## SnGe in P6₃/mmc
r²SCAN results
cell volume: 96.01 Å³
number of formula units Z: 2

## RuIrGeSi in P2₁
BLYP results
unit-cell volume: 128.2 Å³
number of formula units Z: 2

## CrMnSb2 in P-3m1
PET-OMat-S (machine-learned potential) results
cell volume V (Z = 1): 81.92 Å³

## NbWS₃Te in P3m1
rev-vdW-DF2 results
cell volume V (6 atoms): 121.1 Å³

## TaSnSe2 in P-6m2
HSE06 results
unit cell volume (Z = 1): 93.35 Å³

## NbVAl₆ in P4/mmm
r²SCAN results
unit cell volume: 121.0 Å³
number of formula units Z: 1

## RbCO in I4/mmm
r2SCAN+rVV10 results
volume of the unit cell (12 atoms): 216.3 Å³

## TlGa4P5 in I-4
r2SCAN+rVV10 results
volume of the conventional unit cell: 425.4 Å³
number of atoms in the cell: 20

## ordered Al₀.₃₇₅In₀.₁₂₅Ga₀.₅P₀.₇₅Sb₀.₂₅ in Pm
PET-OMat-S (machine-learned potential) results
unit-cell volume: 377.4 Å³
number of atoms in the cell: 16
volume per atom: 23.59 Å³

## SrPt₄O₈ in R3̄m
r2SCAN+rVV10 results
unit cell volume (hexagonal axes): 595.0 Å³
number of formula units Z: 3

## Tl2HgPdF6 in Fm-3m
r²SCAN results
cell volume V: 688.8 Å³
number of formula units Z: 4

## YTeH in P6₃/mmc
PET-OMat-S (machine-learned potential) results
volume of the unit cell (Z = 2): 119.2 Å³